Simulation summary

| Crystal | Symmetry | System | Theory | Result |
|---|---|---|---|---|
| ordered Mg0.125Cd0.875Te | #216 | neutral Vac_Cd, 4b site (0.5, 0.5, 0.5), under Cd-rich conditions | r2SCAN+rVV10 | defect formation enthalpy ΔHf 2.86 eV |
| C6H8N10 | #14 | - | r2SCAN+rVV10 | dE_g/dP -240 meV/GPa; calculated band gap volume deformation potential 2.00 eV; calculated slope of the minimum direct gap vs. ln(V/V0) 2.99 eV; bulk modulus (K) 8.4 GPa |
| Mg2RhIrO8 | #65 | - | r²SCAN | interband ε2 at 0.5 eV 7.8; interband ε2 at 0.75 eV 11; interband ε2 at 1 eV 9.7; interband ε2 at 1.25 eV 8.6; interband ε2 at 1.5 eV 10; interband ε2 at 2 eV 16 |
| Mg2LaZn2 | - | (100)-cut slab, ≈9-Å-thick layer with the outermost La substituted by Sc, indices in the ordered crystal's lattice basis | HISS | vacuum work function 3.55 eV |
| V5NiGe4 | #6 | - | HSE | DOS within ~0.2 eV of EF 0.340 states/eV per atom |
| corundum-type Mg4Ta2O9 | #165 | Al_i | r2SCAN, against HSE06's band edges | acceptor energy level EA measured from the top of the valence band 5.04 eV; deepest defect level measured from the nearest band edge 1.33 eV |
| NiBi2 | #12 | - | r²SCAN | Tc (μ* = 0.10) 1.2 K; Tc (μ* = 0.16) 0.40 K |
| GdBi3O4Cl4 | #25 | - | r2SCAN+rVV10 | EFG Vzz (Gd) 9.19 ×10²¹ V/m²; EFG asymmetry (Gd) 0.37; modulus of the gadolinium nuclear quadrupole coupling e²Qq/h 282 MHz; highest ν_NQR(Gd) 144 MHz |